Computed values

Calculations on orthorhombic yttrium iridium silicide (Y2Ir2Si) (space group Immm) with derived from r2SCAN and from the RPA on formation and cohesion (on r2SCAN's orbitals) yield an abs(ΔEf(RPA) − ΔEf(DFT)) of 0.05 eV/atom.